Simulation summary

hybrid DFT (HSE06) predicts that ZnBeTe₂ (I-42d, no. 122) has a calculated direct band gap of 2.83 eV, a calculated band gap including spin-orbit coupling of 2.47 eV and a calculated Eg^dir (with SOC) of 2.52 eV.